Computed values

Q: What does HSE12s give for CdZn4S3Te2 in R3m?
A: The lowest Γ-point phonon frequency excluding acoustic modes (imaginary reported as negative) is 30.05 cm^-1.

Task: estimate the LDA result for K2Sn2PSb in P3m1.
Answer: lowest Γ-point phonon frequency excluding acoustic modes (imaginary reported as negative) 39.58 cm^-1

Task: estimate the LDA result for La2AsSe in P4/mmm.
Answer: lowest Γ-point phonon frequency excluding acoustic modes (imaginary reported as negative) 78.07 cm^-1

Task: estimate the HSE06+D3(BJ) result for In4Se3S in R3m (-1% biaxial strain in the (0001) plane).
Answer: lowest Γ-point phonon frequency excluding acoustic modes (imaginary reported as negative) 22.48 cm^-1

Task: estimate the PET-MAD-S 1.6 (machine-learned potential) result for C2 Si1 Zr3 in P63/mmc.
Answer: lowest Γ-point phonon frequency excluding acoustic modes (imaginary reported as negative) 61.56 cm^-1

Task: estimate the r²SCAN result for CaZn2P in Cm (remark: doubtful).
Answer: lowest Γ-point phonon frequency excluding acoustic modes (imaginary reported as negative) 100.2 cm^-1

Q: What does PET-OMat-S (machine-learned potential) give for Ge7 S1 Se5 Te1 in R3m?
A: The lowest Γ-point phonon frequency excluding acoustic modes (imaginary reported as negative) is 26.86 cm^-1, the mean phonon thermal conductivity κph at a temperature of 300 K is 1.633 W/m-K, the κL perpendicular to c at room temperature is 1.996 W/m-K, the c-axis κ_lat at room temperature is 0.908 W/m-K and the isotropic average of the lattice thermal conductivity tensor at room temperature in the absence of isotopic disorder is 1.652 W/m-K.

Q: What does rVV10 give for Bi1 S1 Sb1 Se2 in P3m1 (keeping the InSbSSe2 lattice)?
A: The lowest Γ-point phonon frequency excluding acoustic modes (imaginary reported as negative) is 49.73 cm^-1.

Task: estimate the r²SCAN result for ordered InAs0.4Sb0.6 in R3m.
Answer: lowest Γ-point phonon frequency excluding acoustic modes (imaginary reported as negative) 26.89 cm^-1

Q: What does GGA-PBEsol give for ordered Sn0.375Si0.125Ge0.5 in Amm2 (+0.5% (100) biaxial strain)?
A: The lowest Γ-point phonon frequency excluding acoustic modes (imaginary reported as negative) is 39.53 cm^-1.

Q: What does PET-OMAD-S (machine-learned potential) give for Au1 Nb1 in P21/m?
A: The lowest Γ-point phonon frequency excluding acoustic modes (imaginary reported as negative) is 57.32 cm^-1.

Q: What does r²SCAN give for Cu3 S1 Se1 Tl2 in R3m?
A: The lowest Γ-point phonon frequency excluding acoustic modes (imaginary reported as negative) is 36.72 cm^-1.